Simulation summary

La4Co3CrO12 (lanthanum cobalt chromium oxide) in P-1 by r2SCAN+U → hole band mass in a direction inclined at 21° to [100] 2.4 m_0, hole mass 21° off the (010) normal 4.8 m_0, effective mass of holes at 2° to the c-axis 17 m_0